neodymium zirconate (Nd₂Zr₂O₇) (No. 227) / DFT-r2SCAN / volume of the unit cell: 1228 Å³ / number of formula units Z: 8
selenium (Se) (No. 20) / rev-vdW-DF2 / unit cell volume: 226.1 Å³ / number of atoms in the cell: 8
Fe₃O₂F₄ (No. 5) / r²SCAN+U / volume of the conventional unit cell: 408.6 Å³ / number of formula units Z: 4 / volume per atom: 11.35 Å³
ScNi (No. 221) / vdW-DF-cx / unit cell volume (2 atoms): 30.56 Å³
Ca₂NiSn₆ (No. 38) / DFT-r2SCAN / conventional cell volume: 470.2 Å³ / number of formula units Z: 2
In₃Al₃SbP₃As₂ (No. 8) / DFT-PBEsol / unit-cell volume: 601.2 Å³ / number of formula units Z: 2 / volume per atom: 25.05 Å³
WRu₃ (No. 194) / DFT-r2SCAN / conventional cell volume (Z = 2): 112.3 Å³
Ti2O3(TeO3) (P1) / r²SCAN+rVV10 / unit cell volume (9 atoms): 114.4 Å³